{"compound": "Ca8Ag2Au", "space_group": "C2/m, No. 12", "method": "r²SCAN", "CIELAB lightness L*": 88, "a* (CIELAB colour)": -1, "CIELAB yellow-blue coordinate b*": 5, "CIELAB chroma C*": 5}
{"compound": "TaPd6In", "space_group": "P4/mmm, No. 123", "method": "r²SCAN", "CIELAB lightness L*": 84, "a* (CIELAB colour)": -5, "CIELAB yellow-blue coordinate b*": 1, "CIELAB chroma C*": 5}
{"compound": "ScPdZn2", "space_group": "Cmcm, No. 63", "method": "r²SCAN", "CIELAB lightness L*": 81, "a* (CIELAB colour)": -3, "CIELAB yellow-blue coordinate b*": 2, "CIELAB chroma C*": 4}
{"compound": "HfNb", "space_group": "Imma", "method": "r²SCAN", "CIELAB lightness L*": 77, "a* (CIELAB colour)": 4, "CIELAB yellow-blue coordinate b*": 2, "CIELAB chroma C*": 5}
{"compound": "CaBe2Ge2-type YIr2Si2", "method": "r²SCAN", "CIELAB lightness L*": 76, "a* (CIELAB colour)": 0.00, "CIELAB yellow-blue coordinate b*": 5, "CIELAB chroma C*": 6}
{"compound": "La5Mg4Ag4", "space_group": "I4/m, No. 87", "method": "r²SCAN", "CIELAB lightness L*": 82, "a* (CIELAB colour)": -1, "CIELAB yellow-blue coordinate b*": 6, "CIELAB chroma C*": 7}
{"compound": "La4SnAs2Te", "space_group": "P2/m, No. 10", "method": "r2SCAN+rVV10", "CIELAB lightness L*": 65, "a* (CIELAB colour)": -1, "CIELAB yellow-blue coordinate b*": 0.00, "CIELAB chroma C*": 1}
{"compound": "hcp Ir", "space_group": "P63/mmc", "method": "r²SCAN", "CIELAB lightness L*": 85, "a* (CIELAB colour)": -1, "CIELAB yellow-blue coordinate b*": -3, "CIELAB chroma C*": 3}